## (0001) Au2BiCa3 surface (P-3m1)
r2SCAN+rVV10 results
work function: 2.81 eV

## (001) CaCu3Y2 surface (P4/mmm), terminated by a half layer of Ca, with Cu beneath
DFT (r2SCAN) results
work function: 2.36 eV